{"compound": "Hf₀.₅₁Ta₀.₂₆Al₀.₁₅Zr₀.₀₈O₂.₀₅₅ glass", "method": "DFT (r2SCAN)", "remark": "a learned potential made the glass", "static dielectric constant": 17.349}